Computed values

When Co3Ga2SnGe (space group C2/c) is calculated with hybrid DFT (HSE06) (remark: another spin order may be lower), the net magnetic moment is 2.60 μB per formula unit.
We ran DFT (r2SCAN) on CaFeO₃ (space group Imma, No. 74) (remark: the magnetic order is undecided) and found that its net magnetic moment is 3.9 μB per formula unit.
We ran hybrid DFT (HSE06) on CaMg₂Cu₃As₃ (space group P4/nmm, No. 129) and found that its net magnetic moment is 0.00 μB per formula unit.
When LiIr(SO4)2 (space group C2/m) is calculated with DFT (PBEsol), the net magnetic moment is 0.00 μB per formula unit.
We ran r2SCAN+D4 on LiPtTe (space group P3̄m1, No. 164) and found that its net magnetic moment is 0.00 μB per formula unit.
We ran hybrid DFT (HSE06) on HgMoO₄ (space group C2/c, No. 15) and found that its net magnetic moment is 0.00 μB per formula unit.
We ran r2SCAN+rVV10 on MgGa₂WO₄Se₂ (space group P3m1, No. 156) and found that its net magnetic moment is 0.00 μB per formula unit.
We ran r2SCAN+rVV10 on RbTlBr3 (space group P21/m) and found that its net magnetic moment is 0.00 μB per formula unit.
When YCu₉Ga₂ (space group I4₁/amd, No. 141) is calculated with DFT (r2SCAN), the net magnetic moment is 0.00 μB per formula unit.
We ran DFT (r2SCAN) on MgAlSiN3 (space group Cc) and found that its net magnetic moment is 0.00 μB per formula unit.
When SnSiO3 (space group Pm-3m) is calculated with DFT (PBE), the net magnetic moment is 0.00 μB per formula unit.
When Al₂Ge₂S₇ (space group Imm2, No. 44) is calculated with r2SCAN+rVV10, the net magnetic moment is 0.00 μB per formula unit.
We ran r2SCAN+rVV10 on Ca4SiTe2 (space group I-42d) and found that its net magnetic moment is 0.00 μB per formula unit.
We ran r2SCAN+U on InTi₁₅O₃₂ (space group Amm2, No. 38) (remark: the magnetic order is undecided) and found that its net magnetic moment is 1.00 μB per formula unit.
We ran DFT (PBEsol) on CuSn3O4 (space group P4/mmm) and found that its net magnetic moment is 0.00 μB per formula unit.
We ran DFT (PBEsol) on LiGaSnF₆ (space group Pc, No. 7) and found that its net magnetic moment is 0.00 μB per formula unit.
We ran DFT (r2SCAN) on Cu₂MoSe₄ (space group I4̄2m, No. 121) and found that its net magnetic moment is 0.00 μB per formula unit.
When SrIrCuO₅ (space group C2/c, No. 15) is calculated with hybrid DFT (HSE06) (remark: other calculations of this phase find no net moment), the net magnetic moment is 2.0 μB per formula unit.
When YBi2O4I (space group P4/mmm) is calculated with r2SCAN+rVV10, the net magnetic moment is 0.00 μB per formula unit.
When ErSi2 (space group P6/mmm) is calculated with DFT (PBEsol) (remark: not the ground state), the net magnetic moment is 2.32 μB per formula unit.
We ran DFT (r2SCAN) on TiCoGe (space group Pnma, No. 62) and found that its net magnetic moment is 0.85 μB per formula unit.
When CsKSe (space group Pnma, No. 62) is calculated with hybrid DFT (HSE06), the net magnetic moment is 0.00 μB per formula unit.
We ran DFT (r2SCAN) on AgNbO₃ (space group C2/c, No. 15) and found that its net magnetic moment is 0.00 μB per formula unit.
When LiCu₂TaS₄ (space group P4̄2m, No. 111) is calculated with r2SCAN+rVV10, the net magnetic moment is 0.00 μB per formula unit.